formula & symmetry & theory & remark & result \\
\hline
FeCoNi₂B₂ & No. 42 & DFT-r2SCAN & the magnetic order is undecided & largest atom-resolved magnetic moment 2.57 μB; saturation magnetic polarisation J_s 0.93 T; magnitude of the spin polarisation P at the Fermi energy 55 %; energy gain of the FM state over the most stable alternative spin configuration 3.8 meV per magnetic atom \\
Mn₃Se₄ & No. 227 & BEEF-vdW & - & E_form -0.49 eV per atom \\